Simulation summary

Task: estimate the r2SCAN result for LaPt2B (space group P6222).
Answer: computed bandgap energy 0.00 eV

Task: estimate the r2SCAN result for NdLaS$_{2}$F$_{2}$ (space group #99).
Answer: E$_{form}$ -3.41 eV per atom

Q: What does r2SCAN give for intermetallic V$_{5}$Mo$_{2}$ (space group #12)?
A: The stiffness matrix element C$_{11}$ is 278 GPa, the stiffness matrix element C$_{12}$ is 207 GPa, the stiffness matrix element C$_{13}$ is 157 GPa, the stiffness matrix element C$_{22}$ is 274 GPa, the stiffness matrix element C$_{23}$ is 170 GPa and the stiffness matrix element C$_{33}$ is 311 GPa.

Task: estimate the r2SCAN result for an Au$_{3}$Hf/zirconia stack (remark: a learned potential made the glass; this method failed a lab check: effective work function on HfO₂).
Answer: effective metal work function 4.08 eV

Q: What does MACE-MPA-0 (machine-learned potential) give for Ga3Al2As3P2 (space group Cm) (remark: without LO-TO splitting)?
A: The top zone-centre optical mode is 410 1/cm.

Q: What does r2SCAN+rVV10 give for the zirconium pentatelluride (010)/indium monoselenide (0001) [P6$_{3}$/mmc] interface?
A: The shortest nearest-neighbor distance across the interface is 3.78 Å and the interfacial dipole is -0.11 eV.

Task: estimate the r2SCAN+rVV10 result for Ce$_{2}$SiBr$_{2}$ (space group #166).
Answer: average Bader charge of Ce 1.64 e, average Bader charge of Si -1.84 e and average Bader charge of Br -0.72 e

Q: What does r2SCAN+U give for C-type vanadium(III) metaphosphate?
A: The average volume of vanadium atoms by Bader partitioning is 7.9 Å³, the average volume of phosphorus atoms by Bader partitioning is 2.8 Å³ and the average volume of oxygen atoms by Bader partitioning is 15.8 Å³.